Ag in Cu at 450 K was studied in DFT-r2SCAN, where its grain boundary segregation free energy equals -0.385 eV, its minimum segregation energy equals -0.613 eV and its lattice volume expansion per solute atom equals 6.206 Å³.